Crystal & Symmetry & System & Functional & Remark & Result \\
\hline
SiS2-type beryllium dichloride & - & S$_{\mathrm{Cl}}$ defect & r2SCAN+rVV10 with HSE06 band edges & - & unpaired electron count at charge +1 0.00; unpaired electron count at charge 0 1; unpaired electron count at charge -1 0.00 \\
Ti$_{2}$GeO$_{6}$ & #15 & - & DFT-r2SCAN & doubtful & harmonic average of the effective mass of holes over crystal directions 8.167 m_e \\